formula; space group; system; theory; remark; result
W₂HoLiO₈; No. 13; at 300 kelvin; r2SCAN; -; "phonon thermal conductivity in the a direction inside one 100 nm grain 1.9 W m⁻¹ K⁻¹; lattice thermal conductivity along the b axis within a single 100 nm grain 0.98 W m⁻¹ K⁻¹; lattice thermal conductivity along the c axis within a single 100 nm grain 1.4 W m⁻¹ K⁻¹"
Mg3Ag2In3; R32; -; r2SCAN; -; "free-carrier plasma frequency 5.10 eV; r.m.s. Fermi speed 7.09 ×10⁵ m/s; ρλ 15.0 ×10⁻¹⁶ Ω m²; lowest free-carrier plasma energy 4.73 eV; largest principal value of ω_p 5.77 eV; ρλ product along the best axis 11.7 ×10⁻¹⁶ Ω m²"
(1 0 1)-oriented Zr₂CrO₆ surface; No. 2; -; r²SCAN+U+rVV10; -; surface energy γ 1.22 J/m²
(1 0 0)-oriented TiGeO₄ surface; No. 65; -; r²SCAN+rVV10; -; surface energy γ 1.05 J/m²
Fm-3m Co(110) on R-3m RbSmO2(10-14); -; -; r²SCAN+rVV10; -; "minimum interfacial distance 1.92 Å; interfacial dipole 3.29 eV"
CeP₅; No. 11; -; r2SCAN; -; formation energy from the elements -0.65 eV atom⁻¹
Ga₂Cu₂ScY; No. 164; -; r2SCAN; -; ρλ along the worst axis 18.2 ×10⁻¹⁶ Ω m²
Y₂PoSe₂; No. 71; -; r²SCAN+rVV10; -; "energy above hull (E_hull) 24 meV/atom; E_coh 5.20 eV atom⁻¹; calculated density 5.55 g/cm³; E_form (SOC) -1.848 eV atom⁻¹"
V2Fe3Ru3; R3m; -; r²SCAN+SOC; -; "magnetocrystalline anisotropy energy per unit volume -0.13 MJ/m³; E_MAE -0.021 meV per magnetic atom; total spin magnetisation (μ₀M_spin) 1.08 T"
LiCsCN₂; No. 13; K_Cs, at the chemical potential limit most favorable to the defect; r²SCAN with HSE06 band edges; -; "formation energy in the 0 charge state with the Fermi level at the valence band maximum 0.22 eV; formation energy in the -1 charge state with the Fermi level at the valence band maximum 4.10 eV; formation energy in the -2 charge state with the Fermi level at the valence band maximum 8.44 eV"
beta-antimony dioxide; -; -; r2SCAN; -; "vibrational contribution to the free energy at 50 K 68 meV/atom; vibrational contribution to the free energy at 100 K 66 meV/atom; vibrational contribution to the free energy at 200 K 57 meV/atom; vibrational contribution to the free energy at 298 K 41 meV/atom; vibrational contribution to the free energy at 600 K -45 meV/atom; vibrational contribution to the free energy at 1000 K -214 meV/atom"
SnPt₃La₂Si₄; No. 115; -; r2SCAN; -; DOS at the Fermi level (SOC included) 0.27 per eV per atom
Sn₂IrRhTa₂; No. 6; -; r2SCAN; -; "Sn 5s orbital occupancy per atom 1.3; tin 5s band centre (filled states only, valence band top at zero) -7.73 eV; Sn 5p orbital occupancy per atom 3.0; tin 5p band centre (filled states only, valence band top at zero) -2.81 eV"
ZnMg₃Se₄; No. 215; F_Se; HSE06; -; "(+1/−1) level relative to the valence band maximum 2.80 eV; (+1/−1) level's depth below the conduction band minimum 0.45 eV"
Sn₄Ca₂Sr; No. 15; -; r2SCAN; -; calculated band-gap energy (incl. SOC) 0.00 eV
C₃H₇PO₂; No. 2; -; r²SCAN+D3(BJ); doubtful; electron effective mass 4.64 m_e